Formula  Symmetry  Case  Method  Result
Tl2IF  Pnma  -  r2SCAN+rVV10  electrons per atom (filled shells, F 2p) 5.6; band centre from the valence band top (filled shells, F 2p) -3.32 eV
V₆Cr₅Ir  Immm  -  r²SCAN  volume 12.9 Å³/atom
C₃H₂N₂O₃  P2₁/c  -  r2SCAN+rVV10  bulk over shear modulus 2.24; longitudinal sound speed 4.35 km/s; transverse sound speed 2.30 km/s; mean sound speed 2.57 km/s; Debye temperature 350 K; minimum lattice thermal conductivity 1.0 W/(m K)
CoGeOS  P2₁/m  -  GW (G0W0@r2SCAN)  quasiparticle weight at valence top 0.57; quasiparticle weight at conduction bottom 0.61
Ba₂SrSb₂  P2₁/c  -  r2SCAN+rVV10  electrons per atom (filled shells, Ba 5p) 6.0; band centre from the valence band top (filled shells, Ba 5p) -13.40 eV; electrons per atom (filled shells, Sb 5s) 1.8; band centre from the valence band top (filled shells, Sb 5s) -7.59 eV; electrons per atom (filled shells, Sb 5p) 5.0; band centre from the valence band top (filled shells, Sb 5p) -0.74 eV
MgLuYAl  F-43m  on the lattice of MgLaYAl  HSE  density of states within about 0.2 eV of the Fermi level 0.527 states/eV per atom; mean Fermi velocity 4.889 10⁵ m/s
Al₆PSb₅  Pmm2  -  DFT-LDA  hole mass (harmonic mean over directions) 0.283 m_e
InGaIrO₆  P3̄1c  Mössbauer hyperfine parameters of 193Ir  r²SCAN  isomer shift against Ir metal (Ir) 0.80 mm/s